[r2SCAN+rVV10] triclinic C13H14BN3O (P1, No. 1): elastic constant C24 = 1.2 GPa, elastic constant C25 = -0.6 GPa, elastic constant C26 = -1.7 GPa, elastic constant C34 = -0.9 GPa, elastic constant C35 = -4.2 GPa, elastic constant C36 = -0.5 GPa
[r2SCAN+U] orthorhombic ZnCr2O(PO4)2 (Pnma, No. 62): mean Zn Bader volume = 10.4 Å³, mean Cr Bader volume = 7.8 Å³, mean P Bader volume = 2.7 Å³, mean O Bader volume = 13.7 Å³
[DFT-PBEsol] AcRhH6 (R-3m): lowest Γ-point phonon frequency excluding acoustic modes (imaginary reported as negative) = 83.89 1/cm, direction-averaged optical dielectric constant = 7.115, orientationally averaged refractive index in the long-wavelength limit = 2.667, signed birefringence (n_ε − n_ω) = -0.014
[r2SCAN + spin-orbit coupling] hexagonal Nb2Co12P7 (P-6, No. 174): magnetocrystalline anisotropy K = 0.24 MJ/m³, E_MCA = 0.030 meV per magnetic atom, magnetic anisotropy field H_K = 1.3 T, magnetic hardness parameter = 1.14, theoretical (BH)_max = 47 kJ/m³, spin part of the magnetisation = 0.49 T
[r2SCAN+rVV10] monoclinic Y6GeBi2Te3 (C2/m, No. 12): PDOS(E_F) of tellurium 5p orbitals per eV per atom of Te = 0.065
[DFT-r2SCAN] LaFe6Ni2TlSb24 (R-3): ε_∞ (r2SCAN) = 32.94
[DFT-r2SCAN] cubic Ba2As (110) (Fm-3m, No. 225), film thickness 10.9 Å: vacuum work function = 2.38 eV
[DFT-r2SCAN] Li6O(PO4)Cl (F-43m): P 3p PDOS per atom integrated over occupied states = 1.1, centroid of the occupied P 3p PDOS (E_VBM = 0) = -5.28 eV, O 2p PDOS per atom integrated over occupied states = 5.2, centroid of the occupied O 2p PDOS (E_VBM = 0) = -2.36 eV, Cl 3p PDOS per atom integrated over occupied states = 5.7, centroid of the occupied Cl 3p PDOS (E_VBM = 0) = -1.39 eV
[r2SCAN with HSE06 band edges] ZnAlAsS (R3m), Al on Zn's site, in the growth that favours it most: defect formation energy with E_F halfway between the VBM and CBM = 0.33 eV
[DFT-r2SCAN] Ca2GaN (Cmcm): elastic constant C11 = 107 GPa, elastic constant C12 = 21.5 GPa, elastic constant C13 = 25.3 GPa, elastic constant C22 = 73.0 GPa, elastic constant C23 = 36.2 GPa, elastic constant C33 = 129 GPa
[DFT-r2SCAN] monoclinic GdCd4O(BO3)3 (Cm, No. 8): net magnetic moment μ = 0.00 μB per atom
[DFT-HSE06] monoclinic Sr5Ca3Mn7FeO24 (Cm, No. 8): computed VBM–CBM gap = 0.00 eV
[SevenNet-0 (machine-learned potential)] rhombohedral Rb3LaCl6 (R-3, No. 148): lowest Γ-point phonon frequency excluding acoustic modes (imaginary reported as negative) = 38.87 1/cm
[DFT-r2SCAN] cubic CrMnPtGa (F-43m, No. 216): PDOS(E_F) of chromium 3d orbitals per eV per atom of Cr = 1.37, PDOS(E_F) of manganese 3d orbitals per eV per atom of Mn = 0.30, PDOS(E_F) of platinum 5d orbitals per eV per atom of Pt = 0.49, PDOS(E_F) of gallium 4s orbitals per eV per atom of Ga = 0.047, PDOS(E_F) of gallium 4p orbitals per eV per atom of Ga = 0.43
[DFT-r2SCAN] Ra2AmTaO6 (I4/m): V/N = 16.2 Å3/atom
[r2SCAN with HSE06 band edges] gamma-tantalum oxynitride, O self-interstitial, at the chemical potential limit most favorable to the defect (remark: further charges may be stable): formation energy E_f of the defect with charge -2 for a Fermi level at the top of the valence band = 8.22 eV
[DFT-r2SCAN] tetragonal ruthenium sesquisilicide: ρ = 6.92 g cm⁻³; vs measured: density = 6.96 g/cm³ (tetragonal, 300 K)
[r2SCAN shifted to the HSE06 gap + spin-orbit coupling] cubic Na6CaI8 (Fm-3m, No. 225): long-wavelength refractive index = 1.86, electronic part of the relative permittivity (ε_el) = 3.47, 589 nm refractive index = 1.92, ν_d = 24, direct absorption onset at α = 1 μm⁻¹ = 4.58 eV, computed absorption onset relative to the band gap = 0.03 eV
[r2SCAN + spin-orbit coupling] triclinic CdC2O4·3H2O (P-1, No. 2), p-type conduction (remark: The holes are so heavy that they may hop rather than move in bands, which the calculation assumes): Seebeck coefficient (1e+18 cm⁻³ doping, 300 K) = 763 μV/K, Seebeck coefficient (1e+19 cm⁻³ doping, 300 K) = 565 μV/K, Seebeck coefficient (1e+20 cm⁻³ doping, 300 K) = 366 μV/K, Seebeck coefficient (1e+21 cm⁻³ doping, 300 K) = 164 μV/K
[DFT-HSE06] triclinic C21H15N3O (P-1, No. 2): computed VBM–CBM gap = 3.02 eV
[DFT-r2SCAN] Sr3Cu4Ga2 (C2/m): maximum ρλ over the transport axes = 57.1 ×10⁻¹⁶ Ω m²
[DFT-r2SCAN] ZrCuSiAs-type LaMnAsO (P4/nmm, No. 129): average partial charge on lanthanum by Bader partitioning = 2.02 e, average partial charge on manganese by Bader partitioning = 0.76 e, average partial charge on arsenic by Bader partitioning = -1.43 e, average partial charge on oxygen by Bader partitioning = -1.35 e
[r2SCAN+rVV10 shifted to the HSE06 gap] monoclinic C2H10Cl2N2O (P21/c, No. 14): long-wavelength refractive index = 1.65, electronic part of the relative permittivity (ε_el) = 2.71, 589 nm refractive index = 1.66, long-wavelength birefringence = 0.033, Δn(589 nm) = 0.034, ν_d = 57
[DFT-r2SCAN] lacunar spinel GaMo4Se8 (remark: has imaginary modes): phonon ω_min (imaginary modes negative) = -127 1/cm